{"formula": "Ba2Mn0.25Zn0.75ReO6", "sg": "Fm-3m", "case": "random-alloy phase", "xc": "r²SCAN+U", "mean sizes of spin moments in atomic spheres (Mn) [μB]": 4.14, "mean sizes of spin moments in atomic spheres (Re) [μB]": 0.41}
{"formula": "Ca0.75Y0.25Mn2Ge2", "sg": "I4/mmm", "case": "random-alloy phase", "xc": "DFT-r2SCAN", "mean sizes of spin moments in atomic spheres (Mn) [μB]": 3.62}
{"formula": "GdAl0.375Ga0.625O3", "sg": "Pnma", "case": "random-alloy phase", "xc": "DFT-r2SCAN", "mean sizes of spin moments in atomic spheres (Gd) [μB]": 6.86}